Computed values

According to r2SCAN+U, SnVF6 in R-3, #148 has a highest magnetic moment on any atom of 0.83 μB, a spontaneous magnetization of 0.00 T and an E(lowest non-FM order) − E(FM) of -1 meV per magnetic atom. According to PBE, Li8SiGeO8 in Amm2, #38 (+1% [010] uniaxial strain) has a hole effective mass mh* harmonically averaged over directions of 2.832 m₀, an E_strain of 0.331 meV/atom and a σ (uniaxial, tension positive) of 1.407 GPa.